When Fe4Rh3Pd [P4/mmm] is calculated with r2SCAN, the atomic volume is 13.5 Å³/atom. When the point defect Al$_{i}$ in AlLi$_{3}$F$_{6}$ [#33] is calculated with r²SCAN with HSE06 band edges (remark: further charges may be stable), the ZPL (h⁺ capture at q = +1) is 7.10 eV, the structural relaxation energy after a defect of charge +1 captures a hole is 2.64 eV, the average phonon energy for hole capture in charge state +1 is 50 meV, the lower-bound estimate of the Huang–Rhys parameter S for hole trapping in charge state +1 is 52.6, the classical barrier height E$_{b}$ for nonradiative h⁺ capture at q = +1 is 1.87 eV and the luminescence peak if a centre of charge +1 captures a hole radiatively is 4.45 eV. We ran r2SCAN on In$_{2}$YCa [#123] and found that its bandwidth of hyperbolic dispersion is 0.00 eV and its avg. Im ε$_{inter}$ for λ from 800 to 2500 nm is 20. We ran r²SCAN, with independent particles on ZnTi$_{2}$N [#194] and found that its 365 nm k value of the film is 2.42 and its thin-film refractive index (n) at λ = 365 nm is 1.95. We ran r2SCAN on Co$_{20}$V$_{3}$B$_{6}$ [#225] and found that its square root of the per-axis mean-square displacement (MSD) of V at 298 K is 0.074 Å, its square root of the per-axis mean-square displacement (MSD) of Co at 298 K is 0.060 Å and its square root of the per-axis mean-square displacement (MSD) of B at 298 K is 0.070 Å. We ran PBEsol on CuLaP [#194] (in the LaRhP lattice) and found that its orientationally averaged unscreened plasma frequency is 3.371 eV, its unscreened plasma energy in the basal plane is 3.782 eV, its ħω_p,c is 2.343 eV, its ρ × λ (directional average) is 13.58 10⁻¹⁶ Ω m², its (ρλ)_ab is 11.50 10⁻¹⁶ Ω m² and its c-axis resistivity scaling figure of merit (ρ$_{0λ}$) is 21.30 10⁻¹⁶ Ω m². When SmOF [#62] is calculated with r2SCAN, the α$_{e}$ is 3.65, the electron polaron binding energy is 213 meV, the electron polaron mass is 2.5 mₑ, the Fröhlich polaron coupling constant for holes is 4.42, the E$_{b}$ (hole polaron) is 262 meV and the m* (hole polaron) is 5.2 mₑ. When electrons in Ca5Ga2Sb6 [Pbam] is calculated with r²SCAN+SOC (remark: The undoped crystal's own electrons and holes change the coefficient by 10 μV/K or more up to 10¹⁹ per cm³ at 300 K, up to 10²⁰ at 600 K and up to 10²⁰ at 900 K, and the second set's often at heavier doping and lower temperature too. Those values hang on the gap, and on giving electrons and holes the same relaxation time. r2SCAN usually makes a gap too narrow. HSE06 gives these bands a gap of 0.30 eV), the thermoelectric power at 900 K and a carrier density of 1e+18 cm⁻³ is -13 μV K⁻¹, the thermoelectric power at 900 K and a carrier density of 1e+19 cm⁻³ is -25 μV K⁻¹, the thermoelectric power at 900 K and a carrier density of 1e+20 cm⁻³ is -98 μV K⁻¹ and the thermoelectric power at 900 K and a carrier density of 1e+21 cm⁻³ is -34 μV K⁻¹. When CuCs$_{5}$O$_{2}$Se [#123] is calculated with r²SCAN+rVV10, the energy above the convex hull is 9 meV per atom, the E$_{coh}$ is 3.06 eV atom⁻¹ and the theoretical density is 4.40 g/cm3. We ran r2SCAN on CuGa5O8 [F-43m] (at 600 K) and found that its phonon frequency below which 50% of the heat is carried is 59 cm-1 and its phonon frequency below which 90% of the heat is carried is 353 cm-1. We ran r2SCAN on CrVTa$_{10}$ [#12] and found that its lowest optical phonon frequency at Γ (imaginary shown as negative) is 84.42 cm-1. We ran r²SCAN+U and HSE06 on Mn$_{2}$Zn$_{4}$K$_{2}$Si$_{4}$O$_{15}$ [#44] and found that its largest squared electromechanical coupling factor for thickness-shear vibration is 0.2 %, its largest thin-film piezoelectric coefficient e$_{31}$,f is 0.16 C m⁻² and its largest piezoelectric energy harvesting (PEH) figure of merit is 0.43 GPa.